Simulation summary

When Y₂ScGe₂ (yttrium scandium germanide) (space group P4/mbm) is calculated with r2SCAN with the coupling to phonons, the γ (r2SCAN) is 15.07 mJ/(mol K²). When Sr₃Cu₄Ge₄ (strontium copper germanide) (space group Immm) is calculated with r2SCAN with the coupling to phonons, the γ (r2SCAN) is 14.53 mJ/(mol K²).